Simulation summary

| Crystal | Symmetry | Case | Functional | Result |
|---|---|---|---|---|
| monoclinic Gd<sub>2</sub>Fe<sub>2</sub>CP<sub>2</sub> | #12 | - | r2SCAN+DMFT at 600 K with a fixed double counting, paramagnetic | band gap of the paramagnetic state from DMFT 0.0 eV; DFT+DMFT mass enhancement factor 1.22; DMFT electronic specific heat coefficient per formula unit 15.5 mJ/(mol K²); largest equal-time local moment along one axis in DMFT 1.72 μB; largest long-lived local moment along one axis in paramagnetic DMFT 0.20 μB |
| tetragonal Ni<sub>2</sub>GeS<sub>4</sub> | #121 | - | vdW-DF-cx | average DOS within approximately ±0.2 eV of the Fermi level 0.803 states/eV per atom |
| tetragonal intermetallic Ta<sub>2</sub>Pt<sub>2</sub>In | #139 | - | DFT-HSE06 | formation enthalpy -0.59 eV atom⁻¹ |
| rhombohedral boron subphosphide (B<sub>6</sub>P) | #166 | C<sub>P</sub> defect | r2SCAN with HSE06 band edges | trap level E<sub>t</sub> − E<sub>v</sub> (0/−) 0.14 eV; trap depth E<sub>c</sub> − E<sub>t</sub> (0/−) 3.08 eV |
| monoclinic SnSi<sub>3</sub>CGe<sub>3</sub> | #6 | Bi<sub>Ge</sub> defect (site 3 of 6), 1 of 12 replaced | DFT-PBEsol | average DOS within approximately ±0.4 eV of the Fermi level 0.121 states/eV per atom |
| orthorhombic intermetallic La<sub>5</sub>PtAu<sub>2</sub> | #55 | - | DFT-r2SCAN | 5d orbital population per Au atom (occupied states) 9.5; E<sub>F</sub>-referenced center of mass of the occupied Au 5d partial DOS -4.88 eV |
| orthorhombic ordered Hg<sub>0.5</sub>Cd<sub>0.5</sub>O | #58 | - | r2SCAN+rVV10 | net magnetization 0.00 μB per atom |
| Rb2YTe3O12 | R-3m | - | DFT-r2SCAN | ρ × λ (worst axis) 110 ×10⁻¹⁶ Ω m²; degree of spin polarization of the current -100 % |